Simulation summary

Formula, Symmetry, System, Functional, Remark, Result
Mg6AuGa, #139, -, r2SCAN, -, cell volume per atom 20.0 Å³/atom
SrCa2Bi2, #164, -, PET-OMat-S+D3(BJ) (machine-learned potential), -, bulk elastic modulus 29 GPa
A15 Nb3Al, Pm-3n, (211) surface, PBEsol, -, surface energy 2.22 J m-2
La2V2N5, #12, -, r2SCAN, -, N_5d(EF) of La in states/(eV·La atom) 0.21; N_4f(EF) of La in states/(eV·La atom) 0.045; N_3d(EF) of V in states/(eV·V atom) 0.79; N_2p(EF) of N in states/(eV·N atom) 0.12
zinc-blende GeSi, F-43m, Cu on Ge's site, r2SCAN with HSE06 band edges, further charges may be stable, acceptor ionization energy (0/−) 0.03 eV; acceptor level (0/−) below Ec 1.07 eV; double acceptor level (−/2−) above Ev 0.83 eV; double acceptor level (−/2−) below Ec 0.27 eV
V2Mn3Ga, Cmmm, -, r2SCAN, -, saturation magnetization 0.59 T; spin polarization at EF 39 %
SrLa2Ir, #160, -, r2SCAN, -, minimum La–Ir interatomic distance 2.87 Å; Sr–Sr nearest-neighbor distance 4.26 Å
GaSbS3, #14, -, r2SCAN+rVV10, -, mean Bader atomic volume of gallium 11.2 Å3; mean Bader atomic volume of antimony 25.8 Å3; mean Bader atomic volume of sulfur 27.6 Å3
silver(II) sulfate (AgSO4), #82, -, HSE06, -, electronic DOS in a window of about ±0.2 eV centered on the Fermi energy 0.498 states/eV per atom
CuZn5S5Br, Pmc21, -, r2SCAN+rVV10, -, net magnetic moment μ 0.00 Bohr magnetons per atom
Eu4In2N, #141, "neutral V(N), N-rich", r2SCAN, -, defect formation enthalpy ΔHf 2.57 eV
Pd8Ga2Sn, C2/m, -, r2SCAN, -, bare plasma frequency ωpl 5.14 eV; √⟨v_F²⟩ 6.65 ×10⁵ m/s; resistivity–mean free path product (ρλ) 13.3 ×10⁻¹⁶ Ω m²; lowest plasma frequency ωp 4.83 eV; largest intraband plasma frequency 5.69 eV; ρ0λ along the best axis 11.3 ×10⁻¹⁶ Ω m²
CsAgCl2, Cmcm, interstitial Cl, r2SCAN+rVV10 with HSE06 band edges, further charges may be stable, acceptor ionization energy (0/−) 1.72 eV; acceptor level (0/−) below Ec 2.07 eV
Hf3Pt2NiAl3, #189, -, BLYP, -, ΔEf -0.94 eV atom⁻¹
dicobalt carbide (Co2C), #58, -, r2SCAN, -, N_3d(EF) of Co in states/(eV·Co atom) 0.64; N_2p(EF) of C in states/(eV·C atom) 0.049
CaPdAgIn, #216, -, r2SCAN, -, reflectance (λ = 450 nm) 46 %; reflectance (λ = 550 nm) 77 %; reflectance (λ = 633 nm) 84 %; reflectance (λ = 650 nm) 84 %
MgZrPt2Sb2, #122, -, r2SCAN, -, mean Bader atomic volume of magnesium 6.1 Å3; mean Bader atomic volume of zirconium 14.5 Å3; mean Bader atomic volume of platinum 27.4 Å3; mean Bader atomic volume of antimony 26.4 Å3
Ni5Pt2, #12, -, r2SCAN, -, saturation magnetization 0.65 T; spin polarization at EF -75 %
Y5PAs4, Immm, -, OFR2, -, computed bandgap 0.00 eV
Ti2MoAu, #123, -, TPSS, -, electronic DOS in a window of about ±0.2 eV centered on the Fermi energy 0.855 states/eV per atom; mean Fermi velocity ⟨vF⟩ 3.274 10⁵ m/s
NbTe5, #63, -, r2SCAN, -, ratio of the second-largest to the largest principal plasma energy 0.91; solar absorption efficiency of a flat surface 50 %; luminous transmittance in daylight (10 nm film) 31 %; Q_LSP (−ε′/ε″) at 633 nm 0.00; reflectance at 633 nm 44 %; difference in reflectivity between polarization directions at a wavelength of 633 nm 21 points
YbHCl, P4/nmm, -, r2SCAN, -, band-gap shift per unit pressure -54.1 meV/GPa; computed volumetric deformation potential of the energy gap 2.51 eV; computed volume deformation potential of the minimum direct band gap 2.32 eV; bulk modulus B 46.4 GPa
NpO2(SeO3), #11, -, HSE06, -, computed bandgap 3.42 eV
BaAg2GeSe4, I222, N on Se's site, HSE06, -, acceptor ionization energy (0/−) 0.04 eV; acceptor level (0/−) below Ec 0.89 eV
BaAg2SnSe2S2, C2, -, r2SCAN, signs depend on the cell's orientation, frequency-doubling coefficient d23 15.9 pm/V; frequency-doubling coefficient d22 -12.6 pm/V; frequency-doubling coefficient d16 -8.47 pm/V; frequency-doubling coefficient d14 -1.65 pm/V
CaHfN2(11-20) surface, #166, 11.4 Å film, HSE06, -, computed bandgap 1.63 eV
HeSiO2, #167, -, r2SCAN, -, electron effective mass in the ab plane 0.83 m₀; electron effective mass along c 0.87 m₀
Li3Sc3TiSe8, R-3m, -, r2SCAN, -, mean net atomic charge of Li from Bader analysis 0.90 e; mean net atomic charge of Sc from Bader analysis 1.80 e; mean net atomic charge of Ti from Bader analysis 1.79 e; mean net atomic charge of Se from Bader analysis -1.24 e
Mg3PdCu2, P4/mmm, -, r2SCAN, -, "resistivity × MFP, worst axis 10.5 ×10⁻¹⁶ Ω m²"
SrLaBi2S6, #14, -, r2SCAN+rVV10, -, mean Bader atomic volume of strontium 19.4 Å3; mean Bader atomic volume of lanthanum 20.2 Å3; mean Bader atomic volume of bismuth 22.4 Å3; mean Bader atomic volume of sulfur 27.3 Å3
Cu5Ag(001) surface, #123, -, r2SCAN, -, surface energy 1.26 J m-2
Sc4Sn2CN, P-3m1, -, r2SCAN, -, temperature coefficient of resistance (TCR) at 300 K 0.38 % per K; volume resistivity at 77 K 4.0 uOhm cm; 300 K resistivity of a 8 nm line along the most conductive of the three axes 25 uOhm cm; current-weighted average electron MFP ⟨ℓ⟩ at 300 K 8.2 nm; Drude relaxation time at 300 K 11 fs; electronic thermal conductivity from the Wiedemann–Franz law at 300 K 31 W/(m K)